DFT results

r²SCAN gives Sc5Co4Sn [P4/mmm] a Sc 3d PDOS per atom integrated over occupied states of 2.0, an occupied Sc 3d band center relative to the Fermi level of -1.78 eV, a Co 3d PDOS per atom integrated over occupied states of 7.9, an occupied Co 3d band center relative to the Fermi level of -1.79 eV, a Sn 5s PDOS per atom integrated over occupied states of 1.4 and an occupied Sn 5s band center relative to the Fermi level of -8.07 eV.